Simulation summary

We ran r2SCAN on LaTi2Ga4 [I4/mmm] and found that its a is 6.902 Å, its length of lattice vector c is 5.473 Å, its crystallographic density Dx is 6.542 g/cc and its avg. NN distance rNN is 2.743 Å.
When Mg2GeS4 [I-42m] (T/K = 600) is calculated with r2SCAN, the median MFP of heat-carrying phonons is 19 nm, the median speed of heat-carrying phonons is 2.5 km s⁻¹ and the median lifetime of the phonons responsible for heat conduction is 7.5 ps.
When positive charge carriers (holes) in BaAg2Hg2O4 [P4/nbm] is calculated with r²SCAN + SOC, the highest power factor normalised by the relaxation time at room temperature is 5.8 ×10¹⁰ W/(m K² s), the highest power factor normalised by the relaxation time at 600 K is 16 ×10¹⁰ W/(m K² s) and the highest power factor normalised by the relaxation time at 900 K is 26 ×10¹⁰ W/(m K² s).
When Ca2Bi2O4IBr [Pm] is calculated with PBEsol, the volume per atom is 20.3 Å^3/atom.
We ran r2SCAN on Al2SeO6 [Pnnm] (T/K = 300) and found that its 100 × F_cubic/F_harmonic at classical thermal displacements is 10, its four-phonon share of heat-carrying phonon scattering in per cent is 2 and its coherences' conductivity κC as a percentage of total lattice thermal conductivity is 1.
When Mn on Ga's site next to a vacancy of Ga in wurtzite GaN [P63mc] is calculated with HSE06, the pairing energy (Mn_Ga[1+] + V_Ga[1+] ⇌ (Mn_Ga-V_Ga)[2+], isolated defects minus complex) is 0.74 eV, the pairing energy (Mn_Ga[1+] + V_Ga[0] ⇌ (Mn_Ga-V_Ga)[1+], isolated defects minus complex) is 0.94 eV, the pairing energy (Mn_Ga[0] + V_Ga[0] ⇌ (Mn_Ga-V_Ga)[0], isolated defects minus complex) is 0.81 eV, the pairing energy (Mn_Ga[0] + V_Ga[1−] ⇌ (Mn_Ga-V_Ga)[1−], isolated defects minus complex) is 0.81 eV, the pairing energy (Mn_Ga[1−] + V_Ga[1−] ⇌ (Mn_Ga-V_Ga)[2−], isolated defects minus complex) is 0.59 eV and the pairing energy (Mn_Ga[1−] + V_Ga[2−] ⇌ (Mn_Ga-V_Ga)[3−], isolated defects minus complex) is 0.10 eV.
When Rb3Na2UF9 [P-3m1] is calculated with r²SCAN+U, the average Bader volume per Rb atom is 26.5 Å^3, the average Bader volume per Na atom is 7.8 Å^3, the average Bader volume per U atom is 17.4 Å^3 and the average Bader volume per F atom is 17.4 Å^3.
We ran B3LYP on SnSi3O8 [C2/m] (on the lattice of GeSi3O8) and found that its computed electronic band gap is 6.95 eV.